DFT results

Crystal, Symmetry, Method, Result
LuRh₂ Laves phase, -, r2SCANh, volume of the conventional unit cell 404.9 Å³; number of atoms in the cell 24; volume per atom 16.87 Å³
YScN₂, No. 141, LDA, cell volume V 200.1 Å³; number of formula units Z 4
tetragonal LaVO4, I41/amd, r²SCAN, cell volume V (24 atoms) 364.8 Å³; volume per atom 15.20 Å³
Nb2CN, Pmm2, SevenNet-l3i5 (machine-learned potential), cell volume V 46.03 Å³; number of formula units Z 1; volume per atom 11.51 Å³
Mg3TeO6, R-3, r²SCAN, unit-cell volume (hexagonal axes) 661.2 Å³; number of atoms in the cell 60; volume per atom 11.02 Å³
SiBiTe₃, No. 148, PBEsol+D3(BJ), volume of the conventional unit cell (hexagonal axes) 902.7 Å³; number of atoms in the cell 30
magnesite (MgCO₃), -, rev-vdW-DF2, unit cell volume (hexagonal axes) 282.3 Å³; number of atoms in the cell 30; volume per atom 9.410 Å³
NaYS₂, No. 166, GGA-PBEsol, unit cell volume (hexagonal axes) 265.0 Å³; number of atoms in the cell 12
In₂Al₅P₃As₄, No. 160, GGA-PBEsol, "unit cell volume (hexagonal axes, 42 atoms) 975.8 Å³"
Tl₃HgTeO₅, No. 2, r2SCAN+rVV10, cell volume V 363.6 Å³; number of atoms in the cell 20; volume per atom 18.18 Å³
TiCu₂Al, No. 123, PET-OMat-S (machine-learned potential), unit cell volume (Z = 1) 55.29 Å³
La₂Al₂Te, No. 166, HSE, "cell volume V (hexagonal axes, Z = 3) 431.1 Å³"
LaLiCdAs₂, No. 156, r2SCAN0, unit cell volume (5 atoms) 119.0 Å³
CoGe2, Fm-3m, HSE, volume of the conventional unit cell (12 atoms) 173.3 Å³
Ta3W2Cu, P4/mmm, PET-MAD-S 1.6 (machine-learned potential), unit cell volume 97.32 Å³; number of atoms in the cell 6; volume per atom 16.22 Å³
CuCaAlSe3, Cm, r²SCAN, cell volume V 305.6 Å³; number of atoms in the cell 12